{"formula": "NiP4Si3 (102) surface", "sg": "I-42m", "case": "NiP4Si3 termination above NiP4Si3", "xc": "r²SCAN", "calculated gap at face [eV]": 0.00}
{"formula": "Ho7I12Pt (10-10) surface", "sg": "R-3", "case": "I termination above I, I, Ho, I, Ho, I, I, Ho and HoPt", "xc": "r2SCAN+rVV10", "remark": "4f levels left out", "calculated gap at face [eV]": 0.21}
{"formula": "δ-manganese orthogermanate (010) surface", "case": "O termination above Mn", "xc": "r2SCAN+U", "calculated gap at face [eV]": 1.50}
{"formula": "Ca2O2Sb2Se3 (100) surface", "sg": "C2/m", "case": "half a plane of Se termination above Ca", "xc": "r²SCAN", "calculated gap at face [eV]": 0.44}
{"formula": "CsLuCdTe3", "sg": "Cmcm", "case": "(011) surface, ending in Cd over Te", "xc": "r2SCAN+rVV10", "calculated gap at face [eV]": 1.81}
{"formula": "BaAu2(SO4)4", "sg": "C2/m", "case": "(10-1) surface, ending in 2 O over 2 O and S2O2", "xc": "r²SCAN", "calculated gap at face [eV]": 1.96}
{"formula": "Al6B5F3O15 (0001) surface", "sg": "P63/m", "case": "BO3 termination above 3 Al", "xc": "r²SCAN", "calculated gap at face [eV]": 5.36}
{"formula": "TiSn9O20", "sg": "C2/m", "case": "(010) surface, ending in 5 O over TiSn9O10", "xc": "r²SCAN", "calculated gap at face [eV]": 1.53}